DFT results

crystal; space group; theory; result
potassium lead chromium fluoride KPbCrF6; P-31c, #163; r2SCAN+U; "electron mass (in the ab plane) 1.7 m_e; electron mass (along c) 1.2 m_e"
cesium sodium manganese oxide CsNa2MnO4; I-42m, #121; r2SCAN+U; "electron mass (in the ab plane) 47 m_e; electron mass (along c) 7.2 m_e"
barium silver bromide BaAgBr3; C2/m, #12; r2SCAN+rVV10; "electron mass (at 9° from [101]) 0.31 m_e; electron mass (across that direction) 0.40 m_e"
Ga2AlAsTe3; Cm, #8; r2SCAN+rVV10; "electron mass (at 7° from c) 0.18 m_e; electron mass (along b) 0.29 m_e; electron mass (at 7° from the normal to the bc plane) 0.35 m_e"